Computed values

Formula	Symmetry	Method	Result
La4RuIn12	Im-3m	r²SCAN	stiffness matrix element C11 112 GPa; stiffness matrix element C12 40.5 GPa; stiffness matrix element C44 33.8 GPa
Pb3AlF9·H2O	P-1	r²SCAN	stiffness matrix element C45 -4.8 GPa; stiffness matrix element C46 2.1 GPa; stiffness matrix element C56 3.1 GPa
HoCr2Si2	No. 139	r²SCAN	stiffness matrix element C11 159 GPa; stiffness matrix element C12 80.7 GPa; stiffness matrix element C13 57.6 GPa; stiffness matrix element C33 225 GPa; stiffness matrix element C44 89.4 GPa; stiffness matrix element C66 74.9 GPa
Hf2NbGa	No. 123	r²SCAN	stiffness matrix element C11 156 GPa; stiffness matrix element C12 129 GPa; stiffness matrix element C13 98.1 GPa; stiffness matrix element C33 164 GPa; stiffness matrix element C44 72.7 GPa; stiffness matrix element C66 63.3 GPa
ZrV2Te6	C2/m	r²SCAN+rVV10	stiffness matrix element C46 7.5 GPa
YIrBN	No. 129	r²SCAN	stiffness matrix element C11 321 GPa; stiffness matrix element C12 151 GPa; stiffness matrix element C13 161 GPa; stiffness matrix element C33 411 GPa; stiffness matrix element C44 107 GPa; stiffness matrix element C66 149 GPa
BaIrZn2	No. 63	r²SCAN	stiffness matrix element C44 15.1 GPa; stiffness matrix element C55 33.5 GPa; stiffness matrix element C66 14.4 GPa
ScFeSi	No. 62	r²SCAN	stiffness matrix element C11 203 GPa; stiffness matrix element C12 97.2 GPa; stiffness matrix element C13 50.7 GPa; stiffness matrix element C22 138 GPa; stiffness matrix element C23 80.8 GPa; stiffness matrix element C33 207 GPa
SrAg2SiF8	No. 10	r²SCAN	stiffness matrix element C46 -2.8 GPa
Y4Hf3O12	No. 2	r²SCAN	stiffness matrix element C44 92.6 GPa; stiffness matrix element C55 87.8 GPa; stiffness matrix element C66 93.6 GPa; stiffness matrix element C14 -8.6 GPa; stiffness matrix element C15 5.5 GPa; stiffness matrix element C16 -1.0 GPa
TaFe5Pt6	No. 65	r²SCAN	stiffness matrix element C11 302 GPa; stiffness matrix element C12 200 GPa; stiffness matrix element C13 164 GPa; stiffness matrix element C22 302 GPa; stiffness matrix element C23 166 GPa; stiffness matrix element C33 347 GPa
Ca5Bi	No. 65	r²SCAN	stiffness matrix element C44 18.7 GPa; stiffness matrix element C55 26.9 GPa; stiffness matrix element C66 20.3 GPa
Dy2Al3Si2	No. 12	r²SCAN	stiffness matrix element C46 1.2 GPa
BaSnVF6	P1	r²SCAN+U	stiffness matrix element C45 -6.9 GPa; stiffness matrix element C46 3.8 GPa; stiffness matrix element C56 5.7 GPa
Suzuki-type Li6MgBr8	No. 225	r²SCAN	stiffness matrix element C11 42.3 GPa; stiffness matrix element C12 16.1 GPa; stiffness matrix element C44 18.6 GPa
Zr3PdAu2Al3	No. 189	r²SCAN	stiffness matrix element C11 226 GPa; stiffness matrix element C12 97.5 GPa; stiffness matrix element C13 113 GPa; stiffness matrix element C33 221 GPa; stiffness matrix element C44 96.2 GPa
Pd2AuF6	No. 12	r²SCAN+rVV10	stiffness matrix element C11 64.0 GPa; stiffness matrix element C12 16.6 GPa; stiffness matrix element C13 23.8 GPa; stiffness matrix element C22 48.9 GPa; stiffness matrix element C23 33.5 GPa; stiffness matrix element C33 34.6 GPa
ScTiMo2C3	No. 8	r²SCAN	stiffness matrix element C11 389 GPa; stiffness matrix element C12 130 GPa; stiffness matrix element C13 125 GPa; stiffness matrix element C22 392 GPa; stiffness matrix element C23 93.1 GPa; stiffness matrix element C33 319 GPa
Co8Zn	No. 139	r²SCAN	stiffness matrix element C11 356 GPa; stiffness matrix element C12 67.6 GPa; stiffness matrix element C13 165 GPa; stiffness matrix element C33 268 GPa; stiffness matrix element C44 143 GPa; stiffness matrix element C66 39.7 GPa
C6H7N5O4S	P-1	r²SCAN+rVV10	stiffness matrix element C44 25.9 GPa; stiffness matrix element C55 5.7 GPa; stiffness matrix element C66 6.6 GPa; stiffness matrix element C14 6.6 GPa; stiffness matrix element C15 -0.1 GPa; stiffness matrix element C16 0.8 GPa
C5H6Br2N2	Cmce	r²SCAN+rVV10	stiffness matrix element C11 20.5 GPa; stiffness matrix element C12 3.8 GPa; stiffness matrix element C13 2.3 GPa; stiffness matrix element C22 46.7 GPa; stiffness matrix element C23 18.8 GPa; stiffness matrix element C33 34.2 GPa
Y4RhGa12	No. 229	r²SCAN	stiffness matrix element C11 165 GPa; stiffness matrix element C12 50.9 GPa; stiffness matrix element C44 59.1 GPa
Sc3Ru3GeP2	No. 189	r²SCAN	stiffness matrix element C11 319 GPa; stiffness matrix element C12 107 GPa; stiffness matrix element C13 120 GPa; stiffness matrix element C33 284 GPa; stiffness matrix element C44 98.3 GPa
Ta3Mo(PO4)6	No. 146	r²SCAN+U	stiffness matrix element C15 -1.7 GPa